First-principles data

Mn3Ni4Zn in R-3m
functional: DFT (r2SCAN)
interband ε2 (0.5 eV): 11
interband ε2 (0.75 eV): 14
interband ε2 (1 eV): 17
interband ε2 (1.25 eV): 17
interband ε2 (1.5 eV): 17
interband ε2 (2 eV): 13